## ScInO3 [R-3]
SCAN results
harmonic mean of the directional hole effective masses: 2.294 m₀

## RbOH [Cmc2₁, no. 36]
DFT-r2SCAN results
elastic tensor component C11: 51.0 GPa
elastic tensor component C12: 10.4 GPa
elastic tensor component C13: 20.7 GPa
elastic tensor component C22: 41.3 GPa
elastic tensor component C23: 19.6 GPa
elastic tensor component C33: 42.2 GPa

## Sr₆CaH₁₂ [R-3, no. 148]
DFT-r2SCAN results
magnitude of the Ca quadrupole coupling constant: 3.12 MHz
position of the highest-frequency peak in the calcium NQR spectrum: 0.669 MHz

## V₃W [P4/mmm, no. 123]
HISS+SOC results
computed band gap: 0.00 eV

## CdIn2SnAs4 [I-42m], holes
r2SCAN + spin-orbit coupling results
remark: The undoped crystal's own electrons and holes change the coefficient by 10 μV/K or more up to 10¹⁹ per cm³ at 300 K, up to 10¹⁹ at 600 K and up to 10²⁰ at 900 K, and the second set's often at heavier doping and lower temperature too. Those values, of which some even have their sign reversed, hang on the gap, and on giving electrons and holes the same relaxation time. r2SCAN usually makes a gap too narrow. HSE06 gives these bands a gap of 0.30 eV
peak thermoelectric power factor per relaxation time at 300 K: 8.3 ×10¹⁰ W/(m K² s)
peak thermoelectric power factor per relaxation time at 600 K: 29 ×10¹⁰ W/(m K² s)
peak thermoelectric power factor per relaxation time at 900 K: 55 ×10¹⁰ W/(m K² s)

## Ag₂TiF₆ [P4₂/mnm, no. 136], point defect Al_Ti
r2SCAN with HSE06 band edges results
remark: further charges may be stable
emission bandwidth at 300 K for electron capture by a center of charge 0: 0.64 eV

## Cs₂IrI₂Br₄ [I4/mmm, no. 139]
r2SCAN+rVV10 results
Ir 5d PDOS at EF (states/eV/Ir atom): 1.99
I 5p PDOS at EF (states/eV/I atom): 1.06
Br 4p PDOS at EF (states/eV/Br atom): 0.23

## Ru₂₁B₆Sn₂ [Fm-3m, no. 225]
MACE-MPA-0 (machine-learned potential) results
formation energy per atom: -0.06 eV atom⁻¹

## In₇P₄As₃ [R3m, no. 160]
PET-OMAD-S (machine-learned potential) results
V/N: 26.6 Å3/atom

## YZrP₂ [P4/mmm, no. 123]
DFT-r2SCAN results
average QTAIM atomic volume of Y: 14.0 Å3
average QTAIM atomic volume of Zr: 14.6 Å3
average QTAIM atomic volume of P: 26.6 Å3

## RbBe₂(BO₃)F₂ [R32, no. 155], electron carriers
r2SCAN + spin-orbit coupling results
S at carrier concentration 1e+18 cm⁻³ and T = 900 K: -560 uV/K
S at carrier concentration 1e+19 cm⁻³ and T = 900 K: -363 uV/K
S at carrier concentration 1e+20 cm⁻³ and T = 900 K: -177 uV/K

## BaIrP [P2₁3, no. 198]
PBEsol + spin-orbit coupling results
plasma frequency: 2.1 eV
rms electron speed at EF: 0.33 ×10⁶ m/s
N(EF) for both spins: 0.36 per eV per atom
electron–phonon coupling constant λ: 0.37
λtr: 0.36
phonon energy ħω where cumulative λtr(ω) reaches λtr/2: 15 meV

## Sc4Ru3Pt [R-3m]
DFT-r2SCAN results
small-sphere absorption in water over the 400–700 nm range: 16 μm²/μm³
small-sphere absorption in water over the 700–1350 nm range: 7.6 μm²/μm³

## BaPd₂S₄ [P2₁/m, no. 11], point defect V_S, site 2e at 0.8 0.25 0.51, in the growth that favours it most
r2SCAN with HSE06 band edges results
defect formation enthalpy with the Fermi energy at midgap: 0.59 eV

## CsTmS₂ [R-3m, no. 166], point defect Tmᵢ
r2SCAN+rVV10 with HSE06 band edges results
remark: 4f levels left out
(3+/2+) triple donor level above the valence band: 2.11 eV
(3+/2+) triple donor level below the conduction band: 0.89 eV
(2+/+) double donor level above the valence band: 2.22 eV
(2+/+) double donor level below the conduction band: 0.78 eV
(+/0) donor level above the valence band: 2.95 eV
(+/0) donor level below the conduction band: 0.05 eV

## C₁₆H₁₃Cl₂P [P-1, no. 2]
r2SCAN+rVV10 results
average QTAIM atomic volume of C: 11.0 Å3
average QTAIM atomic volume of H: 6.7 Å3
average QTAIM atomic volume of P: 16.8 Å3
average QTAIM atomic volume of Cl: 30.8 Å3